DFT results

crystal; space group; theory; energy of carbon adsorption with the revised Perdew–Burke–Ernzerhof (RPBE) functional [eV]
AlMgSc3 (010); Cmcm, orthorhombic; RPBE; 0.69